1. Ca2IrAuIn4 in Pm: r²SCAN cell volume (Z = 1) 184.3 Å³, volume per atom 23.03 Å³
2. ordered NbPd2In0.5Ga0.5 in Pmmm, #47: SevenNet-l3i5 (machine-learned potential) volume of the conventional unit cell 133.3 Å³, number of atoms in the cell 8
3. PdSeTe in P3m1, #156: r2SCAN+rVV10 cell volume 66.11 Å³, number of formula units Z 1, volume per atom 22.04 Å³
4. TaCuBa2S5 in Cmc2_1, #36: r²SCAN unit-cell volume (Z = 4) 865.4 Å³
5. MgCu2SiTe4 in I-4, #82: PET-MAD-S 1.6 (machine-learned potential) conventional cell volume (Z = 2) 444.8 Å³
6. CrIrTe in Cmcm: rVV10 unit-cell volume 249.9 Å³, number of atoms in the cell 12
7. YScCuAg in F-43m: LDA unit cell volume 305.7 Å³, number of formula units Z 4, volume per atom 19.11 Å³
8. Zn7Cu5Zr in Imm2, #44: r²SCAN unit cell volume 352.6 Å³, number of formula units Z 2